Calculated properties

[HSE06+BSE] HfSiO4 [I41/amd, No. 141], (001) plane strained biaxially by -1.5%: binding energy of the lowest direct exciton = 0.994 eV, energy of the lowest bright exciton = 6.757 eV, refractive index at 589 nm with excitons = 2.021
[G0W0+BSE] NaNCO [Cmcm, No. 63]: binding energy of the lowest direct exciton = 3.502 eV, refractive index at 589 nm with excitons = 1.576
[HSE06+BSE] MgSnSi2O7 [C2, No. 5]: binding energy of the lowest direct exciton = 0.673 eV, energy of the lowest bright exciton = 4.832 eV, reflectance at 589 nm = 8.458 %, refractive index at 589 nm = 1.820
[HSE06+BSE] GaHCl [I4/mmm, No. 139]: binding energy of the lowest direct exciton = 0.769 eV, energy of the lowest bright exciton = 3.221 eV, refractive index at 589 nm with excitons = 2.243
[HSE06+BSE] C6H6N4O2 [P-1, No. 2], (100) plane strained biaxially by +2%: binding energy of the lowest direct exciton = 2.320 eV, energy of the lowest bright exciton = 2.952 eV
[HSE06+BSE] C3H7PO2 [P-1, No. 2], P = 1 GPa: binding energy of the lowest direct exciton = 2.822 eV, energy of the lowest bright exciton = 4.113 eV, refractive index at 589 nm with excitons = 1.796
[HSE06+BSE] CaSrO4 [C2/m, No. 12], P = 12 GPa: binding energy of the lowest direct exciton = 1.850 eV, refractive index at 589 nm with excitons = 1.855
[HSE06+BSE] Ba2CN2I2 [C2/m]: binding energy of the lowest direct exciton = 1.095 eV, energy of the lowest bright exciton = 4.057 eV, refractive index at 589 nm with excitons = 2.110
[HSE06+BSE] NbCl5 [P63/mmc, No. 194]: binding energy of the lowest direct exciton = 2.601 eV, energy of the lowest bright exciton = 1.781 eV
[HSE06+BSE] Zn2TiO4 [Fd-3m, No. 227], cell parameters taken from Zn2HfO4: binding energy of the lowest direct exciton = 0.738 eV, energy of the lowest bright exciton = 4.312 eV, refractive index at 589 nm with excitons = 2.149 [experiment: unstrained Zn2TiO4 (Fd-3m): refractive index 2.17 (at 589 nm)]
[HSE06+BSE] C3H12AlN [R3m], +3.6% biaxial strain in the (11-20) plane: binding energy of the lowest direct exciton = 2.074 eV, energy of the lowest bright exciton = 4.645 eV, refractive index at 589 nm with excitons = 1.690
[HSE06+BSE] cristobalite-type PNO [I212121, No. 24], +0.8% [100] uniaxial strain: binding energy of the lowest direct exciton = 0.998 eV, energy of the lowest bright exciton = 6.225 eV, refractive index at 589 nm with excitons = 1.855
[HSE06+BSE] C9H11NO3 [P1, No. 1]: binding energy of the lowest direct exciton = 1.774 eV, energy of the lowest bright exciton = 3.169 eV, refractive index at 589 nm with excitons = 1.800
[HSE06+BSE] scheelite SrWO4, +0.8% [110] uniaxial strain: binding energy of the lowest direct exciton = 1.804 eV, energy of the lowest bright exciton = 4.591 eV, refractive index at 589 nm with excitons = 1.947 [experiment: unstrained SrWO4 (I41/a): refractive index 1.8719 (at 589 nm, along c)]
[HSE06+BSE] CsTlHfF6 [P312, No. 149]: binding energy of the lowest direct exciton = 1.797 eV, energy of the lowest bright exciton = 4.673 eV, refractive index at 589 nm with excitons = 1.646
[HSE06+BSE] BaSiF6 [Fm-3m]: binding energy of the lowest direct exciton = 2.058 eV, refractive index at 589 nm with excitons = 1.393